Within r2SCAN+U, CsRbNpCl6 in P-31c is found to have a magnitude of e²qQ/h at the Rb site of 11.5 MHz, a highest-frequency Rb NQR line of 5.73 MHz, a main component V_zz of the EFG tensor at Cl of 5.23 ×10²¹ V/m², an asymmetry parameter of the electric field gradient at Cl of 0.33, a magnitude of e²qQ/h at the Cl site of 10.3 MHz and a highest-frequency Cl NQR line of 5.26 MHz.